Computed values

compound & symmetry & theory & remark & result \\
\hline
2H-Ag & - & SevenNet-l3i5 (machine-learned potential) & - & unit cell volume (2 atoms) 36.11 Å³; volume per atom 18.06 Å³ \\
RuRh2Al4 & Cmmm & PET-OMat-S (machine-learned potential) & - & unit cell volume (14 atoms) 210.0 Å³ \\
Sr3Zn2Sb4 & C2/m & r2SCAN & - & unit cell volume 542.9 Å³; number of formula units Z 2 \\
FeRuZn6 & Cmcm & PET-OMat-S (machine-learned potential) & not the ground state & volume of the conventional unit cell 441.3 Å³; number of formula units Z 4 \\
RuPt2AgCu4 & R-3m & PET-OMat-S (machine-learned potential) & - & volume of the conventional unit cell (hexagonal axes) 330.2 Å³; number of atoms in the cell 24 \\
La8Ag2Al & C2/m & PBEsol & - & volume of the conventional unit cell 658.6 Å³; number of atoms in the cell 22 \\
Pb6HgZnSe8 & P2/m & optB88-vdW & - & conventional cell volume 476.9 Å³; number of atoms in the cell 16 \\
rock-salt SnTe & Fm-3m & HSE06 & - & cell volume (8 atoms) 256.6 Å³; volume per atom 32.07 Å³ \\
BP & P4_2/mnm & r2SCANh & - & unit cell volume (Z = 4) 98.04 Å³ \\
NbRuW17S35 & P3m1 & r2SCAN+rVV10 & - & cell volume 965.0 Å³; number of atoms in the cell 54 \\
orthorhombic Pb3O4 & Pbam & PBEsol & - & cell volume 519.4 Å³; number of formula units Z 4 \\
Cs2TiI4Cl2 & I4/mmm & r2SCAN+rVV10 & - & unit cell volume 686.2 Å³; number of atoms in the cell 18; volume per atom 38.12 Å³ \\